DFT results

r2SCAN with HSE06 band edges predicts that Te-site N in marcasite FeTe$_{2}$ (in the growth limit that most favours this defect) has a formation energy at the VBM for charge state +1 of 3.99 eV, a formation energy at the VBM for charge state 0 of 4.27 eV and a formation energy at the VBM for charge state -1 of 5.14 eV.

r2SCAN with HSE06 band edges predicts that interstitial S in tetragonal Mg$_{5}$SeS$_{4}$ in I4/mmm, no. 139 (in the growth limit that most favours this defect) has a formation energy at the VBM for charge state +2 of 1.58 eV, a formation energy at the VBM for charge state +1 of 1.81 eV, a formation energy at the VBM for charge state 0 of 2.62 eV, a formation energy at the VBM for charge state -1 of 6.38 eV and a formation energy at the VBM for charge state -2 of 9.77 eV.